Computed values

[r²SCAN] InAgPdMg [F-43m, No. 216]: electrons per atom (filled shells, In 5p) = 2.9, band centre from the Fermi level (filled shells, In 5p) = -3.10 eV
[r2SCAN+rVV10] MnTeSe4 [C2/m, No. 12] (remark: metallic, and in good metals electrons carry most of the heat): bulk over shear modulus = 2.09, longitudinal sound speed = 3.14 km/s, transverse sound speed = 1.69 km/s, mean sound speed = 1.89 km/s, Debye temperature = 194 K, minimum lattice thermal conductivity = 0.43 W/(m K)
[r2SCAN+rVV10] Bi(01-12)/1L BiOI: unrelaxed work of separation = 0.268 J/m², work function of the contact = 4.186 eV, change of vacuum level on adding the sheet = 0.235 eV
[r²SCAN] CuY2La [P4/mmm, No. 123]: energy above hull = 55 meV/atom, cohesive energy = 4.08 eV/atom, density = 5.60 g/cm³
[r²SCAN] Ir3WTi4 [P4/mmm, No. 123]: net moment = 0.00 μB per atom
[r2SCAN+rVV10] C14H28MnN2O12S2 [P-1, No. 2]: volume = 9.2 Å³ per atom
[HSE06] amorphous Hf2Si2O5N2, B on Si's site, mean over sites (remark: this method missed its lab check in oxides; a learned potential made the glass; only 2 of 6 sites gave a value): vertical level above valence band (charge -1 to 0) = 0.01 eV, vertical level below conduction band (charge -1 to 0) = 4.24 eV
[r2SCAN+U+rVV10] Co5(TeO3)4Cl2 [C2/c]: nearest neighbours (Te–O) = 1.84 Å, nearest neighbours (Co–O) = 2.01 Å, nearest neighbours (Co–Cl) = 2.47 Å
[r²SCAN] Ruddlesden–Popper Ti2Sr3O7, neutral Sr vacancy, in the strontium-rich limit, 4e position at fractional coordinates 0, 0, 0.18: unrelaxed formation energy = 10.27 eV
[r²SCAN] InPd2Ba [R-3m, No. 166]: colour CIELAB (L*) = 74, colour CIELAB (a*) = -1, colour CIELAB (b*) = 3, colour CIELAB (C*) = 3
[GGA-PBEsol] α-LiFeO2-type lithium indium oxide: lowest optical phonon at the zone centre (negative if imaginary) = 128.4 cm⁻¹
[GGA-PBEsol] AgGdS2 [R-3m, No. 166]: elastic constant C44 = 9.87 GPa, largest spin moment on one atom = 6.745 μB, Poisson's ratio (Hill average) = 0.384, longitudinal speed of sound in a polycrystal = 3.922 km/s, transverse speed of sound in a polycrystal = 1.704 km/s, elastic Debye temperature = 209.3 K
[G0W0@r2SCAN] BaTa2O6 [Fm-3m]: complexity factor of the electrons by G0W0 = 2, electron mass by G0W0, in the lightest direction = 0.44 mₑ, electron mass by G0W0, in the heaviest direction = 0.44 mₑ, assured complexity factor of the electrons by G0W0 = 2, assured density-of-states mass of the electrons by G0W0 = 0.70 mₑ
[GGA-PBEsol] zinc tetracyanoborate, neutral C vacancy (site 2 of 2) in a sheet, calculated in a cell of 19 atoms (remark: doubtful): electron affinity = 5.87 eV
[r2SCAN+U] RhFeZnO4 [Imma, No. 74]: field gradient Vzz (Zn) = -1.19 ×10²¹ V/m², field gradient's asymmetry (Zn) = 0.45, quadrupole coupling size (Zn) = 3.50 MHz, highest NQR line (Zn) = 1.01 MHz, field gradient Vzz (Fe) = 0.91 ×10²¹ V/m², field gradient's asymmetry (Fe) = 0.73
[r²SCAN] Hf–O glass (33.3 at.% Hf and 66.7 at.% O), F substitutional on O, site average at E_F = E_v, μ values from the F2 and O2 molecules (remark: the same calculation in HSE06 failed its lab check; a learned potential made the glass): formation energy (charge +1) = -2.71 eV, formation energy (charge 0) = 1.35 eV, formation energy (charge -1) = 5.30 eV